Computed values

Cu3GeO4 (Pmn21); r2SCAN+U; unscreened plasma frequency 0.37 eV; rms band velocity at the Fermi level 1.01 ×10⁵ m/s; product of resistivity and mean free path 401 ×10⁻¹⁶ Ω m²; lowest free-carrier plasma energy 0.23 eV; max. plasma freq. 0.51 eV; resistivity × MFP along the best axis 230 ×10⁻¹⁶ Ω m²
langasite-type TaAl3Sr3Si2O14; the study of doping limits (r2SCAN, against HSE06's band edges); n-type Fermi-level pinning position below the conduction band edge 1.00 eV; p-type Fermi-level pinning energy above the valence-band maximum 1.83 eV
Rh2MgGe2 (I4/mmm); r²SCAN; ⟨V_Bader⟩(Mg) 7.0 Å3; ⟨V_Bader⟩(Rh) 20.4 Å3; ⟨V_Bader⟩(Ge) 18.3 Å3
BeZnS2 (Pna21); r²SCAN; rms atomic displacement of zinc per Cartesian direction at 0 K 0.045 Å; rms atomic displacement of beryllium per Cartesian direction at 0 K 0.067 Å; rms atomic displacement of sulfur per Cartesian direction at 0 K 0.047 Å